r2SCAN run on RuCu2AlSi (P4mm) finished: magnetic moment per formula unit = 0.00 μB
r2SCAN+U run on Sr2LaCoO5 (Ccce) finished: total magnetic moment = 0.00 μB/formula unit